compound & space group & case & functional & remark & result & expt. \\
\hline
CuGa2 co-doped with Ni (1 of 7 Cu sites) and Al (3 of 14 Ga sites) & - & - & DFT-r2SCAN & - & volume change on formation from the elements -6.65 %; formation energy (E_form) -0.132 eV/atom; energy above the convex hull of competing phases 0.029 eV/atom & - \\
Ti8AlSb2 & C2/m, no. 12 & - & DFT-r2SCAN & - & energy above the convex hull 71 meV per atom; crystal binding energy relative to isolated atoms 4.55 eV per atom; DOS at EF 0.53 per eV per atom; Sommerfeld parameter γ from the bare DOS at EF 13.8 mJ/(mol K²); D_calc 5.46 g/cm^3; ΔEf with SOC -0.354 eV per atom & - \\
low-temperature CrI3 & - & - & r²SCAN+U+rVV10 & - & S_vib(50 K) 33.2 J/(mol K); S_vib(100 K) 77.6 J/(mol K); S_vib(200 K) 136.8 J/(mol K); S_vib(298 K) 174.8 J/(mol K); S_vib(600 K) 243.2 J/(mol K); S_vib(1000 K) 294.0 J/(mol K) & CrI3 (P3121): standard entropy = 199.6 J/(mol K) (298.15 K) \\
LaAu6Zn6 & Immm & - & DFT-r2SCAN & - & energy above the convex hull 14 meV per atom; crystal binding energy relative to isolated atoms 2.96 eV per atom; DOS at EF 0.27 per eV per atom; Sommerfeld parameter γ from the bare DOS at EF 8.5 mJ/(mol K²); D_calc 12.74 g/cm^3; ΔEf with SOC -0.401 eV per atom & - \\
Rh2PtIn & P4/mmm, no. 123 & - & DFT-r2SCAN & - & energy above the convex hull 43 meV per atom; crystal binding energy relative to isolated atoms 5.03 eV per atom; DOS at EF 0.68 per eV per atom; Sommerfeld parameter γ from the bare DOS at EF 6.44 mJ/(mol K²); D_calc 13.86 g/cm^3; ΔEf with SOC -0.279 eV per atom & - \\
La4PdPt3Si4 & P1, no. 1 & Cm order & PBEsol+DMFT & - & Sommerfeld coefficient 20.21 mJ/(mol K²) & - \\
Cr5SnS8 & Cm, no. 8 & - & DFT-r2SCAN & - & energy above the convex hull 53 meV per atom; crystal binding energy relative to isolated atoms 4.08 eV per atom; DOS at EF 0.18 per eV per atom; Sommerfeld parameter γ from the bare DOS at EF 5.9 mJ/(mol K²); D_calc 4.05 g/cm^3; ΔEf with SOC -0.912 eV per atom & - \\
La8Pd5Pt & I-4, no. 82 & - & DFT-r2SCAN & - & energy above the convex hull 28 meV per atom; crystal binding energy relative to isolated atoms 4.90 eV per atom; DOS at EF 1.04 per eV per atom; Sommerfeld parameter γ from the bare DOS at EF 34.3 mJ/(mol K²); D_calc 7.87 g/cm^3; ΔEf with SOC -0.774 eV per atom & - \\
BaYGa2 & P4/mmm & - & DFT-r2SCAN & - & energy above the convex hull 94 meV per atom; crystal binding energy relative to isolated atoms 3.49 eV per atom; DOS at EF 0.60 per eV per atom; Sommerfeld parameter γ from the bare DOS at EF 5.64 mJ/(mol K²); D_calc 5.47 g/cm^3 & - \\
TlCr2HfO8 & P2/c, no. 13 & - & r²SCAN+U & - & energy above the convex hull 77 meV per atom; DOS at EF 0.08 per eV per atom; Sommerfeld parameter γ from the bare DOS at EF 2.2 mJ/(mol K²); D_calc 4.98 g/cm^3; ΔEf with SOC -2.126 eV per atom & - \\
MgZrPd2Sb2 & I-42d & - & DFT-r2SCAN & - & S_vib(50 K) 19.8 J/(mol K); S_vib(100 K) 70.2 J/(mol K); S_vib(200 K) 153.0 J/(mol K); S_vib(298 K) 208.8 J/(mol K); S_vib(600 K) 310.2 J/(mol K); S_vib(1000 K) 386.4 J/(mol K) & - \\
Zr2RuRh & Fm-3m, no. 225 & - & PET-OMAD-S (machine-learned potential) & - & lowest zone-center optical phonon frequency (negative if imaginary) 139.1 cm⁻¹; mean linear expansion coefficient α at 300 K 9.026 ppm/K; average Grüneisen parameter at 300 K 2.040; isobaric heat capacity at 300 K 97.08 J/(mol K); entropy at 298.15 K 143.68 J/(mol K) & - \\
NiIr2Ga3 & P-3m1, no. 164 & - & DFT-r2SCAN & - & energy above the convex hull 57 meV per atom; crystal binding energy relative to isolated atoms 4.95 eV per atom; DOS at EF 0.25 per eV per atom; Sommerfeld parameter γ from the bare DOS at EF 3.54 mJ/(mol K²); D_calc 13.49 g/cm^3; ΔEf with SOC -0.365 eV per atom & - \\
Y6InTe5 & C2/m & - & r²SCAN+rVV10 & - & energy above the convex hull 0.0 meV per atom; crystal binding energy relative to isolated atoms 4.87 eV per atom; DOS at EF 0.42 per eV per atom; Sommerfeld parameter γ from the bare DOS at EF 11.8 mJ/(mol K²); D_calc 6.09 g/cm^3; ΔEf with SOC -1.431 eV per atom & - \\
HfTiTa2Se8 & P-1, no. 2 & - & PBEsol+DMFT & - & Sommerfeld coefficient 12.22 mJ/(mol K²) & - \\
ScRu3B2 & P6/mmm, no. 191 & - & PBEsol+DMFT & - & Sommerfeld coefficient 9.390 mJ/(mol K²) & - \\
NdCu2In & Fm-3m & - & DFT-r2SCAN & - & energy above the convex hull 35 meV per atom; DOS at EF 0.32 per eV per atom; Sommerfeld parameter γ from the bare DOS at EF 3.00 mJ/(mol K²); D_calc 8.40 g/cm^3 & - \\
Ba3Au2Zn2Sb4 & P-3m1, no. 164 & - & r²SCAN+rVV10 & - & energy above the convex hull 33 meV per atom; crystal binding energy relative to isolated atoms 3.47 eV per atom; DOS at EF 0.04 per eV per atom; Sommerfeld parameter γ from the bare DOS at EF 1.0 mJ/(mol K²); D_calc 7.18 g/cm^3; ΔEf with SOC -0.852 eV per atom & - \\
La5In2 & Ibam, no. 72 & - & a learned potential, harmonic, at constant volume, without any electrons' part, on a structure that the potential relaxed and DFT didn't & - & harmonic phonon heat capacity at 298 K calculated with a machine-learned potential 172.2 J/(mol K) & - \\
V4N2AsSb & P-6m2, no. 187 & - & PBEsol+DMFT & - & Sommerfeld coefficient 27.144 mJ/(mol K²) & - \\
Na6Cu3Ti2GeO12 & C2/m, no. 12 & - & a learned potential, harmonic, on a structure that the potential relaxed and DFT didn't & - & upper-to-lower edge frequency ratio of the lowest phonon band gap (machine-learning potential, 1 if no gap) 1; zero-point vibrational energy (ZPVE) from a machine-learning interatomic potential 62.9 meV per atom; S_vib (298 K, MLIP) 446 J/(mol K) & - \\
Ag2F3 & R-3c, no. 167 & - & DFT-r2SCAN & - & energy above the convex hull 54 meV per atom; crystal binding energy relative to isolated atoms 2.89 eV per atom; DOS at EF 0.61 per eV per atom; Sommerfeld parameter γ from the bare DOS at EF 7.20 mJ/(mol K²); D_calc 5.94 g/cm^3 & - \\
PdNi2 & P-3m1, no. 164 & - & PBEsol+DMFT & - & Sommerfeld coefficient 74.61 mJ/(mol K²) & - \\
NaFeP & P4/nmm & at 3 GPa & PBEsol+DMFT & - & Sommerfeld coefficient 3.642 mJ/(mol K²) & - \\
Ba2RuNbO6 & Fm-3m & - & DFT-r2SCAN & - & energy above the convex hull 11 meV per atom; crystal binding energy relative to isolated atoms 6.08 eV per atom; DOS at EF 0.35 per eV per atom; Sommerfeld parameter γ from the bare DOS at EF 8.3 mJ/(mol K²); D_calc 7.05 g/cm^3 & - \\
Ni15SnSb4 & P4/mmm, no. 123 & - & DFT-r2SCAN & - & energy above the convex hull 29 meV per atom; crystal binding energy relative to isolated atoms 4.26 eV per atom; DOS at EF 0.82 per eV per atom; Sommerfeld parameter γ from the bare DOS at EF 38.8 mJ/(mol K²); D_calc 9.82 g/cm^3; ΔEf with SOC -0.096 eV per atom & - \\
La3CuIn3Ge2 & P-62m, no. 189 & - & DFT-r2SCAN & - & energy above the convex hull 37 meV per atom; crystal binding energy relative to isolated atoms 4.11 eV per atom; DOS at EF 0.57 per eV per atom; Sommerfeld parameter γ from the bare DOS at EF 12.06 mJ/(mol K²); D_calc 7.21 g/cm^3 & - \\
TaCo6Ga & P4/mmm, no. 123 & - & PBEsol+DMFT & - & Sommerfeld coefficient 66.848 mJ/(mol K²) & - \\
NiPdAl & P4/mbm, no. 127 & 1 + 1 superlattice & PBEsol+DMFT & - & Sommerfeld coefficient 4.836 mJ/(mol K²) & - \\
Al2O3-doped La2O3 glass (15 mol% Al2O3) & - & - & r²SCAN+rVV10 & a learned potential made the glass & vibrational entropy S_vib at 300 K 3.05 k_B per atom; zero-point energy 53.4 meV per atom & - \\
Ga3Te2 & P-3m1, no. 164 & - & PET-MAD, harmonic, on a structure that the potential relaxed and DFT didn't & - & upper-to-lower edge frequency ratio of the lowest phonon band gap (machine-learning potential, 1 if no gap) 1.32; zero-point vibrational energy (ZPVE) from a machine-learning interatomic potential 24.4 meV per atom; S_vib (298 K, MLIP) 207.5 J/(mol K) & - \\
CaBe2P2 & P-3m1, no. 164 & - & PET-OMAD-S (machine-learned potential) & - & lowest zone-center optical phonon frequency (negative if imaginary) 152.4 cm⁻¹; mean linear expansion coefficient α at 300 K 10.07 ppm/K; in-plane (⊥ c) coefficient of linear thermal expansion at 300 K 9.895 ppm/K; CTE ∥ c at 300 K 10.41 ppm/K; average Grüneisen parameter at 300 K 1.193; isobaric heat capacity at 300 K 101.95 J/(mol K) & - \\